* tetragonal SmZnAsO [P4/nmm]: r²SCAN volume 17.9 Å³ per atom
* rhombohedral Au4InSb3O8 [R-3m]: SevenNet-0 (machine-learned potential) volume 17.1 Å³ per atom